## Ba3(PO4)2 (R-3m)
r2SCAN meta-GGA results
bulk modulus: 80 GPa